Y vacancy in YBiSe3 [P21/m] was studied in r²SCAN+rVV10 with HSE06 band edges (remark: further charges may be stable), where its (+/-) CTL above the VBM equals 0.52 eV, its (+/-) CTL below the CBM equals 1.40 eV, its (-/3-) CTL above the VBM equals 0.54 eV and its (-/3-) CTL below the CBM equals 1.38 eV.
Within r²SCAN+rVV10, Cs2YGaBr6 [#14] is found to have an energy above the hull (EAH) of 53 meV/atom, a cohesive energy per atom of 3.61 eV atom⁻¹ and a density ρ of 4.04 g/cm³.